Computed values

DFT-r2SCAN predicts that thiospinel CuIr$_2$S$_4$ has a reflectance (450 nm) of 36 %, a reflectance (550 nm) of 36 %, a reflectance (633 nm) of 33 % and a reflectance (650 nm) of 32 %.